Computed values

Formula; Space group; Method; Magnitude of the U spin magnetic moment with spin-orbit coupling, excluding 4f moments [Bohr magnetons]
Cs₂Tm₂US₆ (cesium thulium uranium sulfide); C2/m; r²SCAN+rVV10; 1.80